Simulation summary

compound	space group	functional	remark	result
orthorhombic MgTa2N4	#63	r2SCAN with spin–orbit coupling	The undoped crystal's own electrons and holes change the coefficient by 10 μV/K or more up to 10¹⁸ per cm³ at 900 K, and the second set's often at heavier doping and lower temperature too. Those values hang on the gap, and on giving electrons and holes the same relaxation time. r2SCAN usually makes a gap too narrow. HSE06 gives these bands a gap of 1.29 eV	ni(600 K) 2.5e+16 cm^-3; ni(900 K) 7.1e+17 cm^-3
Na3TlO2	Pnma	r2SCAN meta-GGA	-	thallium electric field gradient (Vzz) -25.7 ×10²¹ V/m²; EFG asymmetry parameter η at the Tl site 0.35
trigonal CaInPuBr6	#163	r2SCAN+U	-	avg. Bader vol. (Ca) 13.9 Å3; avg. Bader vol. (In) 33.5 Å3; avg. Bader vol. (Pu) 21.7 Å3; avg. Bader vol. (Br) 43.4 Å3
tetragonal In4Sb3Se	#121	PBEsol with spin–orbit coupling	-	phonon cutoff energy 21 meV